r2SCAN meta-GGA predicts that Er4Rh7Ge6 in Im-3m has a C11 of 253 GPa, a C12 of 101 GPa and a C44 of 97.1 GPa.
r2SCAN meta-GGA predicts that cubic GaPtMgSc in F-43m, no. 216 has a C11 of 127 GPa, a C12 of 95.6 GPa and a C44 of 68.0 GPa.
r2SCAN meta-GGA gives MoAl2 in Cmcm a C11 of 271 GPa, a C12 of 85.3 GPa, a C13 of 160 GPa, a C22 of 277 GPa, a C23 of 66.1 GPa and a C33 of 255 GPa.
r²SCAN+rVV10 gives orthorhombic In3SbTe2 in Immm, no. 71 a C44 of 21.3 GPa, a C55 of 34.0 GPa and a C66 of 21.2 GPa.
r²SCAN+U gives monoclinic Al2MnCoBa2F14 in C2/c, no. 15 a C46 of -5.2 GPa.
r²SCAN+U predicts that TaWO5 in C2/c has a C46 of 4.7 GPa.
r²SCAN+U predicts that triclinic NbMnZn2O6 in P1, no. 1 has a C45 of -4.3 GPa, a C46 of 0.0 GPa and a C56 of 3.2 GPa.
r2SCAN meta-GGA gives monoclinic VHf5N6 in C2/m, no. 12 a C44 of 199 GPa, a C55 of 201 GPa, a C66 of 168 GPa, a C15 of -42.4 GPa, a C25 of 44.6 GPa and a C35 of -1.5 GPa.
r2SCAN meta-GGA gives hexagonal ZrSc3B8 in P6/mmm, no. 191 a C11 of 532 GPa, a C12 of 46.0 GPa, a C13 of 75.4 GPa, a C33 of 409 GPa and a C44 of 203 GPa.
r2SCAN meta-GGA predicts that monoclinic In2Pd3Sr2 in C2/m, no. 12 has a C44 of 14.7 GPa, a C55 of 18.5 GPa, a C66 of 28.1 GPa, a C15 of -2.9 GPa, a C25 of -1.3 GPa and a C35 of -2.8 GPa.
r2SCAN meta-GGA predicts that Ta5VC6 in C2/m has a C46 of 40.6 GPa.
r²SCAN+U gives monoclinic VTiCa2O6 in C2/m, no. 12 a C44 of 71.7 GPa, a C55 of 132 GPa, a C66 of 72.6 GPa, a C15 of 2.1 GPa, a C25 of -16.9 GPa and a C35 of -10.5 GPa.
r2SCAN meta-GGA gives La4YSc in Cmmm a C44 of 29.3 GPa, a C55 of 27.8 GPa and a C66 of 28.4 GPa.
r2SCAN meta-GGA predicts that orthorhombic ZnAgPS4 in Pna21, no. 33 has a C44 of 20.7 GPa, a C55 of 17.5 GPa and a C66 of 23.6 GPa.
r²SCAN+rVV10 predicts that Pb2CdO2Cl2 in C2/m has a C46 of -2.2 GPa.
r2SCAN meta-GGA gives triclinic CuB2S4O16 in P-1, no. 2 a C11 of 36.1 GPa, a C12 of 18.1 GPa, a C13 of 16.3 GPa, a C22 of 90.8 GPa, a C23 of 31.9 GPa and a C33 of 66.4 GPa.
r2SCAN meta-GGA predicts that monoclinic RhAg2SrF8 in P2/m, no. 10 has a C11 of 65.7 GPa, a C12 of 50.7 GPa, a C13 of 36.0 GPa, a C22 of 120 GPa, a C23 of 45.6 GPa and a C33 of 87.8 GPa.
r2SCAN meta-GGA predicts that monoclinic Ga2NiCa2 in C2/m, no. 12 has a C44 of 30.4 GPa, a C55 of 29.9 GPa, a C66 of 23.1 GPa, a C15 of -1.5 GPa, a C25 of 10.9 GPa and a C35 of -8.3 GPa.
r2SCAN meta-GGA predicts that monoclinic Au2Ag3Sr2 in C2/m, no. 12 has a C44 of 27.0 GPa, a C55 of 15.3 GPa, a C66 of 26.5 GPa, a C15 of -4.9 GPa, a C25 of -5.9 GPa and a C35 of 2.1 GPa.
r2SCAN meta-GGA predicts that Ca2BiZrO6 in R3 has a C15 of 3.8 GPa.
r²SCAN+rVV10 predicts that monoclinic ordered HfTe1.5S0.5 in C2/m, no. 12 has a C44 of 23.9 GPa, a C55 of 22.5 GPa, a C66 of 17.3 GPa, a C15 of -11.2 GPa, a C25 of -6.1 GPa and a C35 of -21.1 GPa.
r2SCAN meta-GGA predicts that orthorhombic Al4IrCa in Pmma, no. 51 has a C11 of 143 GPa, a C12 of 73.0 GPa, a C13 of 48.5 GPa, a C22 of 162 GPa, a C23 of 53.0 GPa and a C33 of 144 GPa.
r2SCAN meta-GGA predicts that trigonal Hf2C in P-3m1, no. 164 has a C11 of 342 GPa, a C12 of 66.9 GPa, a C13 of 54.5 GPa, a C33 of 293 GPa, a C44 of 27.4 GPa and a C14 of -32.2 GPa.
r2SCAN meta-GGA predicts that orthorhombic Zr2YLaO7 in Imma, no. 74 has a C44 of 90.8 GPa, a C55 of 92.0 GPa and a C66 of 94.5 GPa.
r2SCAN meta-GGA predicts that tetragonal Fe4TaTi5 in P4/mmm, no. 123 has a C11 of 383 GPa, a C12 of 88.6 GPa, a C13 of 119 GPa, a C33 of 311 GPa, a C44 of 90.9 GPa and a C66 of 67.3 GPa.
r2SCAN meta-GGA predicts that cubic ZnRuCoNb in F-43m, no. 216 has a C11 of 279 GPa, a C12 of 162 GPa and a C44 of 108 GPa.
r2SCAN meta-GGA gives TiNi4Au in F-43m a C11 of 324 GPa, a C12 of 154 GPa and a C44 of 107 GPa.
r2SCAN meta-GGA gives BaSrTi2N4 in P4mm a C11 of 196 GPa, a C12 of 148 GPa, a C13 of 70.0 GPa, a C33 of 145 GPa, a C44 of 44.9 GPa and a C66 of 131 GPa.
r2SCAN meta-GGA gives monoclinic Sn3InIr2Ba2 in Cm, no. 8 a C44 of 56.6 GPa, a C55 of 26.5 GPa, a C66 of 20.9 GPa, a C15 of -0.2 GPa, a C25 of 1.7 GPa and a C35 of 0.3 GPa.
r2SCAN meta-GGA gives triclinic Mo3FeS4 in P-1, no. 2 a C11 of 209 GPa, a C12 of 44.4 GPa, a C13 of 58.6 GPa, a C22 of 199 GPa, a C23 of 53.0 GPa and a C33 of 220 GPa.
r2SCAN meta-GGA predicts that trigonal ScCuS2 in P3m1, no. 156 has a C11 of 159 GPa, a C12 of 59.9 GPa, a C13 of 55.4 GPa, a C33 of 158 GPa, a C44 of 31.2 GPa and a C14 of 7.7 GPa.
r2SCAN meta-GGA predicts that TeO2 in P-1 has a C11 of 32.8 GPa, a C12 of 18.0 GPa, a C13 of 26.2 GPa, a C22 of 62.6 GPa, a C23 of 14.3 GPa and a C33 of 66.8 GPa.